DFT results

Cu2AgZn6 (space group C2/m, monoclinic) / r²SCAN / mean Bader basin volume (Cu): 13.1 Å³ / mean Bader basin volume (Ag): 17.2 Å³ / mean Bader basin volume (Zn): 13.2 Å³
Fe2Al (space group I41/amd) / r²SCAN / width of hyperbolic range: 0.00 eV / mean interband ε2 from 800 to 2500 nm: 42
YPd2Sn (space group P6_3/mmc, hexagonal), (10-10)-oriented surface, 11.8 Å film / r²SCAN / work function: 3.52 eV
Na2PdSeS (space group Cmc21) / r²SCAN / electron density of states mass: 2.0 m_e / effective density of conduction states at 300 K: 7.1e+19 per cm³ / distance to the next conduction band: 0.25 eV / hole mass: 2.0 m_e / hole density of states mass: 2.2 m_e / effective density of valence states at 300 K: 8.2e+19 per cm³
AgCuZnSnTe4 (space group I-4, tetragonal) / r²SCAN / lowest optical phonon at the zone centre (negative if imaginary): 40.73 cm⁻¹ / mean lattice thermal conductivity at 300 K: 3.344 W/(m K) / lattice thermal conductivity across the c axis at 300 K: 3.524 W/(m K) / lattice thermal conductivity along the c axis at 300 K: 2.982 W/(m K) / mean lattice thermal conductivity at 300 K with a single isotope of each element: 3.375 W/(m K)
Nd2(CO3)3 (space group I213) / r²SCAN / mean Bader basin volume (Nd): 16.4 Å³ / mean Bader basin volume (C): 3.3 Å³ / mean Bader basin volume (O): 15.7 Å³
CsRb2NpF8 (space group I-4m2, tetragonal) / r2SCAN+U / sizes of spin moments (with spin-orbit coupling, Np): 1.69 μB / net spin moment (with spin-orbit coupling): 1.88 μB per formula unit
TaTcIrGa (space group F-43m, cubic) / HSE06 / calculated band gap: 0.20 eV
CrCo5As (space group P4/mmm, tetragonal) / r²SCAN / plasma frequency: 2.06 eV / rms Fermi velocity: 1.51 ×10⁵ m/s / resistivity times mean free path: 20.0 ×10⁻¹⁶ Ω m² / lowest plasma frequency: 1.27 eV / highest plasma frequency: 2.36 eV / resistivity times mean free path along best axis: 14.6 ×10⁻¹⁶ Ω m²
perovskite YVO3 (space group Pnma, orthorhombic) / r2SCAN+U / highest phonon frequency: 677 cm-1 / highest longitudinal phonon frequency at gamma: 665 cm-1 / mean phonon frequency: 359 cm-1 / Debye temperature of the mean phonon frequency: 688 K / widest phonon gap: 56 cm-1 / zero point energy: 66.7 meV/atom
YPd6Sb (space group P4/mmm, tetragonal) / MACE-MPA-0 (machine-learned potential) / bulk modulus: 142 GPa
Ti4WMn5 (space group P4/mmm, tetragonal) / r²SCAN / net magnetic moment: 0.00 μB/atom
K8NbPbAs5 (space group C2/c, monoclinic) / r2SCAN+rVV10 / nearest neighbours (Nb–As): 2.46 Å / nearest neighbours (Pb–As): 2.71 Å / nearest neighbours (K–As): 3.21 Å
CaPd5P2 (space group Immm), neutral P vacancy, P-rich / r²SCAN / formation energy: 2.08 eV
Rb3NaCe3S8 (space group R-3m, rhombohedral) / r²SCAN / r2SCAN gap without the coupling: 1.12 eV
Co5Ni4Rh (space group P1, triclinic) / r²SCAN / volume: 11.0 Å³/atom
grossite calcium dialuminate (100)/cubic zinc selenide (100) / r2SCAN+rVV10 / work of separation: 0.782 J/m² / shortest distance across: 1.90 Å / interface dipole: -1.02 eV
MgRhIr2 (space group Imm2) / r²SCAN / shear modulus: 121 GPa / Young's modulus: 312 GPa / Poisson ratio: 0.29 / density: 14.9 g/cm³ / hydrostatic bulk modulus: 250 GPa / universal anisotropy index: 0.31
Fm-3m CsF(110) on Fddd Ag2SeO4(011) / r2SCAN+rVV10 / work of separation: 0.723 J/m² / shortest distance across: 2.31 Å / interface dipole: -1.79 eV
TiVPtZn (space group F-43m, cubic) / r²SCAN / elastic constant (C11): 246 GPa / elastic constant (C12): 138 GPa / elastic constant (C44): 132 GPa
Hg4CdF10 (space group I4/m, tetragonal) / r²SCAN / mean electron effective mass: 0.35 m_e
Mn2UNpO8 (space group Cmmm, orthorhombic) / r2SCAN+U / net magnetic moment: 0.92 μB/atom
LaPdCuSn2 (space group P21/m) / r²SCAN / absorption of a small sphere in water (400 to 700 nm): 19 μm²/μm³ / absorption of a small sphere in water (700 to 1350 nm): 8.2 μm²/μm³
Ca2Cr2O5 (space group Ima2, orthorhombic) / r2SCAN+U / electron mass (along c): 1.0 m_e / electron mass (along a): 8.0 m_e
Tl2TcCl4F2 (space group C2/m) / r2SCAN+rVV10 / Curie Weiss temperature: -38 K
NbSn2S3Se3 (space group P3m1, trigonal), substitutional arsenic impurity at the selenium site (site 1 of 3), 1 in 12 / rVV10 / density of states within about 0.4 eV of the Fermi level: 0.274 states/eV per atom
SbSiSe3 (space group R-3, rhombohedral), (10-14)-oriented surface, Se termination above Se, Sb and Si, from the bulk band edges / r2SCAN+rVV10 / surface ionization energy: 5.08 eV
CsK2Cr3Te6 (space group C2/m), spins alternating (100) planes / SCAN0 / net magnetic moment: 0.00 μB/atom
TaWMo (space group Fmm2, orthorhombic) / r²SCAN / density: 15.55 g/cm³ / energy above competing phases: 83 meV/atom / cohesive energy: 7.26 eV/atom / states at Fermi level: 0.45 per eV per atom
Sr2YFe3O8 (space group P4/mmm, tetragonal) / r2SCAN+U / bulk modulus: 149 GPa
Cu2SiO3 (space group Cmc2_1, orthorhombic) / r²SCAN / electron mass (along a): 0.54 m_e / electron mass (along b): 0.75 m_e / electron mass (along c): 1.4 m_e
Sr2Pd2Cu (space group C2/c, monoclinic) / r²SCAN / resistivity times mean free path along worst axis: 31.1 ×10⁻¹⁶ Ω m²